CuNa2PS4 (I-42m) was studied in PET-OMat-S (machine-learned potential), where its unit cell volume equals 354.4 Å³ and its number of atoms in the cell equals 16.
ordered AlSe0.75S0.25 (P3m1) was studied in r2SCAN+D3(BJ), where its cell volume V (8 atoms) equals 192.9 Å³.
Within r2SCAN+SOC, intermetallic Ba2ZnIn3 (Cm) is found to have a cell volume of 372.0 Å³ and a number of atoms in the cell of 12.
WC-type ZrSe was studied in PBEsol+SOC, where its volume of the unit cell equals 38.91 Å³, its number of atoms in the cell equals 2 and its volume per atom equals 19.46 Å³.
Within r2SCAN+rVV10, Cu2Pd8GaRh2Te20Cl3 (P-3m1) is found to have a unit cell volume of 1876 Å³, a number of atoms in the cell of 72 and a volume per atom of 26.05 Å³.
Within r2SCAN, K3W3O10 (Cmcm) is found to have a conventional cell volume (64 atoms) of 867.2 Å³ and a volume per atom of 13.55 Å³.
LiCa5V3O9 (lithium calcium vanadium oxide) (C2/m) was studied in HSE06, where its cell volume V equals 851.8 Å³ and its number of atoms in the cell equals 72.
Within PBE, cubic ZrO2 is found to have a cell volume (Z = 4) of 133.8 Å³ and a volume per atom of 11.15 Å³.
In3SbTe2 (I4/mmm) was studied in HSE06, where its cell volume equals 349.3 Å³ and its number of atoms in the cell equals 12.
PbGa2UCl8 (lead gallium uranium chloride) (P2/m) was studied in r2SCAN+rVV10, where its cell volume V equals 366.6 Å³ and its number of atoms in the cell equals 12.
Sc6S5 (C2/m) was studied in r2SCAN, where its volume of the conventional unit cell (22 atoms) equals 410.6 Å³.
Within WC, NaZn2GaO4 (sodium zinc gallium oxide) (I-42m) is found to have a cell volume V of 196.1 Å³, a number of formula units Z of 2 and a volume per atom of 12.26 Å³.
Within r2SCAN+U+rVV10, LiCd9Ti4Cl26 (R3) is found to have a cell volume V (hexagonal axes, Z = 3) of 2888 Å³.
Within PET-OMat-S (machine-learned potential), Pb3Cd2Te5 (R-3m) is found to have a volume of the unit cell (hexagonal axes, Z = 3) of 982.0 Å³ and a volume per atom of 32.73 Å³.
Cr2Ti4CN (P-3m1) was studied in PBEsol, where its unit-cell volume equals 98.55 Å³ and its number of formula units Z equals 1.
InBGe (P6_3/mmc) was studied in r2SCAN, where its cell volume equals 113.9 Å³ and its number of atoms in the cell equals 6.
Within HSE06, MnSiO3 (C2/c) is found to have a volume of the unit cell of 940.0 Å³, a number of formula units Z of 16 and a volume per atom of 11.75 Å³.
Within r2SCAN, D019 SnTi3 is found to have a unit cell volume of 142.6 Å³ and a number of formula units Z of 2.
PbCdS2 (lead cadmium sulfide) (P4/mmm) was studied in MACE-MPA-0 (machine-learned potential), where its volume of the unit cell (4 atoms) equals 96.24 Å³.
Within r2SCAN, K3Er2IrS6 (potassium erbium iridium sulfide) (C2/m) is found to have a unit cell volume (Z = 2) of 561.8 Å³.
ordered BaFeRhAs1.5P0.5 (C2) was studied in HSE06, where its unit cell volume equals 397.0 Å³, its number of atoms in the cell equals 20 and its volume per atom equals 19.85 Å³.
Ga2As2Se3Te3 (P2/m) was studied in PBEsol, where its cell volume V equals 241.2 Å³, its number of formula units Z equals 1 and its volume per atom equals 24.12 Å³.
L12 Ir3Ti was studied in r2SCAN, where its cell volume equals 57.39 Å³, its number of formula units Z equals 1 and its volume per atom equals 14.35 Å³.
YMnO4 (I41/amd) was studied in r2SCAN, where its conventional cell volume equals 313.4 Å³ and its number of formula units Z equals 4.